[r²SCAN] Ba2Pd4SnAs3 (space group #115): volumetric mass density = 7.93 g/cm^3
[r²SCAN] Ba6NpO8 (space group Fm-3m): volumetric mass density = 6.08 g/cm^3, energy above the convex hull of competing phases = 26 meV/atom, cohesive energy per atom = 5.58 eV per atom
[r2SCAN+U] ZnFeInO4 (space group #91): volumetric mass density = 6.13 g/cm^3, energy above the convex hull of competing phases = 61 meV/atom
[r²SCAN] KLiBeF4 (space group #173): volumetric mass density = 2.32 g/cm^3, energy above the convex hull of competing phases = -1 meV/atom, cohesive energy per atom = 4.72 eV per atom
[r²SCAN] BaIrPtS6 (space group #149): volumetric mass density = 5.224 g/cm^3, average nearest-neighbor distance = 2.431 Å, unit-cell parameter a = 6.152 Å, cell parameter along the c axis = 6.953 Å, avg. NN distance at the S site (2 neighbors) = 2.345 Å
[r²SCAN] La3Co4Si4Cl (space group #119): volumetric mass density = 5.80 g/cm^3, energy above the convex hull of competing phases = -4 meV/atom, cohesive energy per atom = 5.12 eV per atom, electronic density of states at the Fermi level N(EF) = 0.44 per eV per atom
[r²SCAN] Sc5N4F (space group I4/m): volumetric mass density = 4.31 g/cm^3, energy above the convex hull of competing phases = 34 meV/atom, cohesive energy per atom = 6.31 eV per atom, electronic density of states at the Fermi level N(EF) = 0.25 per eV per atom
[a learned potential] amorphous As36Ge16Se37.4Te10.6: specific mass = 4.456 g/cm^3, atomic density = 32.869 atoms/nm³, average number of nearest neighbors per atom = 2.702